DFT results

[GGA-PBEsol] Pb2(VO)3(SeO3)5 [Pnma]: spin moment of vanadium = 0.63 μB